Calculated properties

Pm-3m Ti3InN(111) on Cmce Bi2TeO6(110)
functional: r2SCAN+rVV10 with HSE06 band edges
remark: this method failed a lab check: a barrier's change between two metals on one substrate
electron injection barrier: -0.01 eV
hole injection barrier: 2.98 eV